BaB3C2N (No. 5) / the RPA on formation and cohesion (on r²SCAN's orbitals) / atomisation energy per atom within the random phase approximation (RPA): 5.99 eV per atom / RPA-calculated E_form: -0.63 eV per atom
RuTc3 (No. 194) / the RPA on formation and cohesion (on r²SCAN's orbitals) / atomisation energy per atom within the random phase approximation (RPA): 6.90 eV per atom / RPA-calculated E_form: -0.062 eV per atom
orthorhombic germanium monosulfide (No. 62) / the RPA on formation and cohesion (on r²SCAN's orbitals) / atomisation energy per atom within the random phase approximation (RPA): 3.55 eV per atom [measured: cohesive energy 715 kJ/mol (heats of formation)]